DFT results

Task: estimate the PET-OMat-S (machine-learned potential) result for orthorhombic SnGe [Pmma].
Answer: conventional cell volume 120.4 Å³, number of formula units Z 2 and volume per atom 30.11 Å³

Task: estimate the PBEsol result for AlB2-type chromium diboride [P6/mmm].
Answer: conventional cell volume (Z = 1) 22.18 Å³

Task: estimate the r2SCAN+rVV10 result for monoclinic Na3PaPu2Se6 [C2/m].
Answer: conventional cell volume (Z = 2) 634.6 Å³

Q: What does r²SCAN give for cubic tin monophosphide?
A: The conventional cell volume (8 atoms) is 171.1 Å³.

Q: What does PET-OMat-S (machine-learned potential) give for tetragonal Hf4TaN4 [I4/m]?
A: The conventional cell volume (Z = 2) is 227.0 Å³.

Q: What does r²SCAN give for tetragonal SmPaO4 [I41/amd]?
A: The conventional cell volume is 320.4 Å³ and the number of atoms in the cell is 24.

Task: estimate the r²SCAN result for Ga9As8N [P1].
Answer: conventional cell volume 1142 Å³ and number of atoms in the cell 54

Q: What does PBEsol give for rhombohedral MgZnS2 [R3m]?
A: The conventional cell volume (hexagonal axes) is 249.5 Å³, the number of formula units Z is 3 and the volume per atom is 20.79 Å³.

Task: estimate the PBEsol result for tetragonal Al2BAs3 [I-4m2] (remark: doubtful).
Answer: conventional cell volume (Z = 2) 235.8 Å³ and volume per atom 19.65 Å³

Q: What does PBEsol give for monoclinic Sc2AlN3 [C2/c]?
A: The conventional cell volume is 247.9 Å³, the number of formula units Z is 4 and the volume per atom is 10.33 Å³.

Task: estimate the HSE12 result for tetragonal CaLaTe2 [P4/mmm].
Answer: conventional cell volume 132.3 Å³, number of formula units Z 1 and volume per atom 33.08 Å³

Task: estimate the r2SCANh result for monoclinic Ga16Sn7OsO32 [Cm].
Answer: conventional cell volume (112 atoms) 1640 Å³